Calculated properties

rhombohedral Hf2PdZn16 (#160) | r2SCAN | ε_2^inter(0.5 eV) 93 | ε_2^inter(0.75 eV) 57 | ε_2^inter(1 eV) 38 | ε_2^inter(1.25 eV) 27 | ε_2^inter(1.5 eV) 23 | ε_2^inter(2 eV) 24
1T-zirconium(IV) sulfide, Nb_Zr defect | HSE06 | no-phonon line energy for hole trapping by the defect in charge state 0 1.02 eV | reorganisation energy λ for hole capture by a centre of charge 0 0.36 eV | mean phonon energy of the q → q + 1 hole-capture transition with q = 0 37 meV | Huang–Rhys factor S (lower bound, hole capture, q = 0) 9.7 | classical hole capture barrier (q = 0) 0.30 eV | free-to-bound emission peak (radiative hole capture, initial q = 0) 0.66 eV
monoclinic Li2MnCr(PO4)2 (#11) | r²SCAN+U | heat of formation -2.47 eV per atom
cementite-type tricobalt carbide | r2SCAN | elastic stiffness C44 12.3 GPa | elastic stiffness C55 122 GPa | elastic stiffness C66 129 GPa